Simulation summary

We ran PBEsol on CaCuSnO4 (I4mm) and found that its cell volume V is 163.1 Å³ and its number of atoms in the cell is 14. When AlTaTi6C4 (P-6m2) is calculated with r2SCAN, the cell volume V (12 atoms) is 153.7 Å³. We ran r2SCAN on TbK2RbCl6 (R3) and found that its cell volume V (hexagonal axes) is 998.7 Å³, its number of atoms in the cell is 30 and its volume per atom is 33.29 Å³. We ran r2SCAN on Ga3PdRu2 (P4/mmm) and found that its cell volume V (6 atoms) is 82.74 Å³. When Heusler InNi2Mg (Fm-3m) is calculated with PET-OMat-S (machine-learned potential), the cell volume V (Z = 4) is 235.4 Å³. We ran HSE06 on Hf2C (P-3m1) and found that its cell volume V (Z = 1) is 49.69 Å³. We ran PET-OMat-S+D3(BJ) (machine-learned potential) on Bi3Sb3S2Te7 (P1) (remark: doubtful) and found that its cell volume V (15 atoms) is 466.7 Å³. We ran r2SCAN+U on ReMo2Ba4O12 (R-3m) and found that its cell volume V (hexagonal axes, 57 atoms) is 821.9 Å³.